Simulation summary

Q: What does PBEsol on HSE06 bands + SOC give for holes in InAlN2 in Pmc21?
A: The charge-carrier drift mobility μ at a temperature of 300 K is 43 cm²/Vs, the 300 K thermoelectric weighted mobility (μW) is 110 cm²/Vs, the diffusivity at 300 K is 1.1 cm²/s, the momentum relaxation time at 300 K is 27 fs, the acoustic-phonon resistivity share ρac/ρ to the nearest 5% is 25 and the conductivity mass (300 K) is 1.1 m0.

Q: What does PBEsol on HSE06 bands + SOC give for p-type conduction in zinc-blende GaAs?
A: The charge-carrier drift mobility μ at a temperature of 300 K is 470 cm²/Vs, the 300 K thermoelectric weighted mobility (μW) is 230 cm²/Vs, the diffusivity at 300 K is 12 cm²/s, the momentum relaxation time at 300 K is 110 fs, the acoustic-phonon resistivity share ρac/ρ to the nearest 5% is 25 and the conductivity mass (300 K) is 0.39 m0.